{"compound": "ScNiBi2", "space_group": "P4/nmm", "method": "PBEsol+DMFT", "electronic heat capacity coefficient γ [mJ/(mol K²)]": 5.648}
{"compound": "HfMnC", "space_group": "P-62m", "system": "-2.4% biaxial strain in the (0001) plane", "method": "PBEsol+DMFT", "electronic heat capacity coefficient γ [mJ/(mol K²)]": 8.676}
{"compound": "Ni4Nb", "space_group": "#166", "method": "PBEsol+DMFT", "electronic heat capacity coefficient γ [mJ/(mol K²)]": 54.10}
{"compound": "Sn4AuNi2", "space_group": "#166", "system": "+3.6% equibiaxial strain in (11-20)", "method": "PBEsol+DMFT", "electronic heat capacity coefficient γ [mJ/(mol K²)]": 7.567}
{"compound": "NbVMn2", "space_group": "P4/mmm", "method": "PBEsol+DMFT", "electronic heat capacity coefficient γ [mJ/(mol K²)]": 3.352}
{"compound": "Co3IrRu (010)", "space_group": "#44", "system": "3.5-Å-thick slab", "method": "PBEsol+DMFT", "electronic heat capacity coefficient γ [mJ/(mol K²)]": 90.70}
{"compound": "rock-salt TiN", "space_group": "Fm-3m", "system": "+0.5% biaxial strain in the (001) plane", "method": "PBEsol+DMFT", "electronic heat capacity coefficient γ [mJ/(mol K²)]": 2.364, "observed": "unstrained TiN (Fm-3m): Sommerfeld coefficient = 2.5 mJ/(mol K²) (low-temperature specific heat)"}
{"compound": "ordered RhCd0.5Zn1.5", "space_group": "#65", "method": "PBEsol+DMFT", "electronic heat capacity coefficient γ [mJ/(mol K²)]": 2.166}
{"compound": "ruthenium (Ru)", "method": "PBEsol+DMFT", "electronic heat capacity coefficient γ [mJ/(mol K²)]": 2.222, "observed": "Sommerfeld coefficient = 3.1 mJ/(mol K²)"}
{"compound": "Co9NbTa2 (0001)", "space_group": "#166", "system": "6.2-Å-thick slab", "method": "PBEsol+DMFT", "electronic heat capacity coefficient γ [mJ/(mol K²)]": 90.62}
{"compound": "Pd3Ga", "space_group": "P63/mmc", "method": "PBEsol+DMFT", "electronic heat capacity coefficient γ [mJ/(mol K²)]": 3.120}
{"compound": "WNbSSe3", "space_group": "#156", "system": "under 4 GPa pressure", "method": "PBEsol+DMFT", "electronic heat capacity coefficient γ [mJ/(mol K²)]": 7.638}
{"compound": "titanium digermanide (TiGe2)", "space_group": "#180", "method": "PBEsol+DMFT", "electronic heat capacity coefficient γ [mJ/(mol K²)]": 3.639}
{"compound": "SnPd5Te2", "space_group": "#139", "method": "PBEsol+DMFT", "electronic heat capacity coefficient γ [mJ/(mol K²)]": 7.216}
{"compound": "Al5CoIr4", "space_group": "#123", "system": "under biaxial strain of +2.4% in the (001) plane, other dimensions fixed", "method": "PBEsol+DMFT", "electronic heat capacity coefficient γ [mJ/(mol K²)]": 8.53}
{"compound": "PtNb", "space_group": "#129", "method": "PBEsol+DMFT", "electronic heat capacity coefficient γ [mJ/(mol K²)]": 3.208}
{"compound": "Nb4SbSe8", "space_group": "F-43m", "system": "(001) surface, 5.3 Å film", "method": "PBEsol+DMFT", "electronic heat capacity coefficient γ [mJ/(mol K²)]": 50.15}
{"compound": "Fe2WCSn", "space_group": "#123", "system": "under biaxial strain of +2% in the (001) plane, other dimensions fixed", "method": "PBEsol+DMFT", "electronic heat capacity coefficient γ [mJ/(mol K²)]": 130.15}
{"compound": "Zr3MoSe6Te2", "space_group": "#156", "system": "under 4.5 GPa pressure", "method": "PBEsol+DMFT", "electronic heat capacity coefficient γ [mJ/(mol K²)]": 6.38}
{"compound": "MoTa4", "system": "(001)-oriented film, film thickness ~8 Å, {100}-oriented with respect to the parent cubic axes, Zr in place of the outermost Ta", "method": "PBEsol+DMFT", "electronic heat capacity coefficient γ [mJ/(mol K²)]": 16.455}
{"compound": "WVNbTaTe8", "space_group": "#8", "system": "under biaxial strain of +4.5% in the (100) plane, other dimensions fixed", "method": "PBEsol+DMFT", "electronic heat capacity coefficient γ [mJ/(mol K²)]": 53.24}
{"compound": "molybdenum monoboride (MoB)", "space_group": "#141", "method": "PBEsol+DMFT", "electronic heat capacity coefficient γ [mJ/(mol K²)]": 1.630, "observed": "MoB (phase not stated): Sommerfeld coefficient = 2.32 mJ/(mol K²)"}
{"compound": "CuNi2Ru (11-20)", "space_group": "#160", "system": "5.1-Å-thick slab", "method": "PBEsol+DMFT", "electronic heat capacity coefficient γ [mJ/(mol K²)]": 34.276}
{"compound": "V5Ga", "space_group": "Cmmm", "method": "PBEsol+DMFT", "electronic heat capacity coefficient γ [mJ/(mol K²)]": 20.040}
{"compound": "Ag5Pd4", "space_group": "#139", "method": "PBEsol+DMFT", "electronic heat capacity coefficient γ [mJ/(mol K²)]": 4.941}
{"compound": "Sc3RuPt2", "space_group": "P4/mmm", "method": "PBEsol+DMFT", "electronic heat capacity coefficient γ [mJ/(mol K²)]": 5.484}
{"compound": "r-Al2Ti", "system": "under biaxial strain of +1.5% in the (001) plane, other dimensions fixed", "method": "PBEsol+DMFT", "electronic heat capacity coefficient γ [mJ/(mol K²)]": 2.685}
{"compound": "Ni3Co5", "space_group": "#65", "system": "+0.75% [100] uniaxial strain", "method": "PBEsol+DMFT", "electronic heat capacity coefficient γ [mJ/(mol K²)]": 165.28}
{"compound": "CrTa2HfC3", "space_group": "#160", "method": "PBEsol+DMFT", "electronic heat capacity coefficient γ [mJ/(mol K²)]": 18.060}
{"compound": "Zr2TiMgC", "space_group": "#123", "method": "PBEsol+DMFT", "electronic heat capacity coefficient γ [mJ/(mol K²)]": 8.265}
{"compound": "1T-titanium ditelluride (TiTe2)", "space_group": "#164", "method": "PBEsol+DMFT", "electronic heat capacity coefficient γ [mJ/(mol K²)]": 3.816}
{"compound": "Co3Ir", "space_group": "#221", "method": "PBEsol+DMFT", "electronic heat capacity coefficient γ [mJ/(mol K²)]": 47.88}